DFT results

crystal; symmetry; method; result
tetragonal LaLuSi; I4/mmm, tetragonal; r2SCAN+rVV10; "volume of the conventional unit cell 322.0 Å³; number of atoms in the cell 12"
rutile germanium(IV) oxide; -; LDA; "unit-cell volume (Z = 2) 55.40 Å³; volume per atom 9.234 Å³"
monoclinic AgZnAlS3; Cm, monoclinic; r2SCAN; "cell volume 248.2 Å³; number of atoms in the cell 12"
trigonal Rh2Ag; P-3m1, trigonal; PBEsol; "conventional cell volume 43.42 Å³; number of formula units Z 1"